{"formula": "Ca2Cu2Sn", "sg": "Immm", "xc": "r²SCAN", "elastic stiffness C11 [GPa]": 118, "elastic stiffness C12 [GPa]": 45.8, "elastic stiffness C13 [GPa]": 31.7, "elastic stiffness C22 [GPa]": 90.1, "elastic stiffness C23 [GPa]": 41.5, "elastic stiffness C33 [GPa]": 78.7}
{"formula": "Ba2CuGe", "sg": "R3m", "xc": "r²SCAN+rVV10", "elastic stiffness C11 [GPa]": 42.9, "elastic stiffness C12 [GPa]": 7.1, "elastic stiffness C13 [GPa]": 3.7, "elastic stiffness C33 [GPa]": 29.7, "elastic stiffness C44 [GPa]": 1.4, "elastic stiffness C14 [GPa]": 0.7}